First-principles data

| crystal | space group | method | remark | result |
|---|---|---|---|---|
| SnIn$_{6}$Ag | P4/mmm | DFT-HSE06 | - | unit cell volume (Z = 1) 202.1 Å³ |
| Ga$_{2}$Cr$_{2}$YC | P4/mmm | DFT-HSE06 | - | unit cell volume 90.46 Å³; number of formula units Z 1; volume per atom 15.08 Å³ |
| ScBN$_{2}$ | R3m | SevenNet-l3i5 (machine-learned potential) | - | volume of the unit cell (hexagonal axes, Z = 3) 121.4 Å³; volume per atom 10.11 Å³ |
| CrO$_{2}$H | Pna2$_{1}$ | r2SCAN+U | - | unit cell volume 125.4 Å³; number of formula units Z 4 |
| Na2HgO2 | I4/mmm | DFT (LDA) | - | unit cell volume 141.3 Å³; number of atoms in the cell 10 |
| AlNiGe | F$\bar{4}$3m | DFT-PBEsol | - | volume of the unit cell 174.1 Å³; number of atoms in the cell 12; volume per atom 14.51 Å³ |
| rhombohedral FeBiO$_{3}$ | R3c | r2SCANh | - | unit cell volume (hexagonal axes) 372.6 Å³; number of atoms in the cell 30 |
| GaIn$_{4}$Sb$_{5}$ | Imm2 | PET-OMAD-S (machine-learned potential) | - | volume of the conventional unit cell 666.3 Å³; number of formula units Z 2 |
| fcc Ag | - | PET-OMAD-S (machine-learned potential) | - | conventional cell volume 66.40 Å³; number of atoms in the cell 4 |
| Na2LiScO2(N3)2 | Cm | r2SCANh | - | unit cell volume 274.1 Å³; number of atoms in the cell 24 |
| SnS | P6$_{3}$mc | DFT-PBEsol | - | unit cell volume 118.2 Å³; number of formula units Z 2; volume per atom 29.54 Å³ |
| Fe$_{3}$SeO$_{6}$ | R3 | DFT-r2SCAN | - | volume of the conventional unit cell (hexagonal axes, Z = 3) 334.2 Å³ |
| Hf2MnTe4 | C2/m | SevenNet-l3i5 (machine-learned potential) | - | volume of the unit cell (Z = 2) 374.5 Å³; volume per atom 26.75 Å³ |
| Zn$_{4}$Sn$_{3}$SeTe$_{6}$ | C2/m | PET-OMat-S (machine-learned potential) | - | volume of the unit cell (28 atoms) 776.7 Å³ |
| CN$_{2}$OS$_{2}$ | P2$_{1}$2$_{1}$2$_{1}$ | r2SCAN+D3(BJ) | doubtful | unit cell volume 418.7 Å³; number of formula units Z 4 |
| In4P3As | R3m | GFN1-xTB (tight binding) | - | volume of the unit cell (hexagonal axes) 646.2 Å³; number of formula units Z 3 |
| Mg4La2AlInO2 | I4/mmm | MACE-MPA-0 (machine-learned potential) | - | conventional cell volume 400.3 Å³; number of formula units Z 2; volume per atom 20.02 Å³ |
| Mg4RhAu | I4/mcm | DFT-PBE | - | unit-cell volume (Z = 4) 475.4 Å³ |
| Pd$_{4}$CaGe$_{2}$ | P4$_{2}$/mnm | PET-OMat-S (machine-learned potential) | - | conventional cell volume (14 atoms) 247.1 Å³ |
| MnLiAgAsTe$_{4}$ | I$\bar{4}$ | DFT-PBEsol | - | unit-cell volume (16 atoms) 479.0 Å³ |
| HgTm$_{2}$ | Pnma | DFT-r2SCAN | - | unit cell volume 310.4 Å³; number of formula units Z 4 |
| C$_{7}$Si$_{5}$ | Pm | DFT-r2SCAN | - | conventional cell volume (12 atoms) 112.5 Å³ |
| LuGdAsS | R3m | DFT-r2SCAN | - | cell volume V (hexagonal axes) 268.8 Å³; number of formula units Z 3 |
| Ga$_{4}$Cu$_{2}$As$_{2}$Se$_{3}$S | C2 | PET-MAD-S 1.6 (machine-learned potential) | - | volume of the conventional unit cell (24 atoms) 520.4 Å³; volume per atom 21.68 Å³ |
| LiSrN | P42/mmc | DFT-r2SCAN | - | cell volume 108.1 Å³; number of atoms in the cell 6; volume per atom 18.02 Å³ |
| Al4P3As | I-42m | DFT (LDA) | - | unit cell volume 330.1 Å³; number of formula units Z 2; volume per atom 20.63 Å³ |
| In$_{2}$Sc$_{4}$O$_{9}$ | Cm | SevenNet-0 (machine-learned potential) | - | volume of the conventional unit cell 356.9 Å³; number of atoms in the cell 30 |
| MoSrF$_{6}$ | C2 | MACE-MPA-0 (machine-learned potential) | - | unit cell volume 291.0 Å³; number of atoms in the cell 16; volume per atom 18.19 Å³ |
| BeNaSb | P4/nmm | r2SCANh | - | unit cell volume 127.2 Å³; number of formula units Z 2 |
| delafossite CoPdO$_{2}$ | R$\bar{3}$m | DFT-PBE | - | volume of the conventional unit cell (hexagonal axes) 126.5 Å³; number of atoms in the cell 12 |
| Cu$_{2}$Fe$_{3}$Ni$_{3}$ | Cmmm | PET-OMat-S (machine-learned potential) | - | volume of the unit cell (16 atoms) 182.4 Å³ |
| L12 Al$_{3}$Ta | - | SevenNet-l3i5 (machine-learned potential) | - | cell volume V (4 atoms) 63.73 Å³ |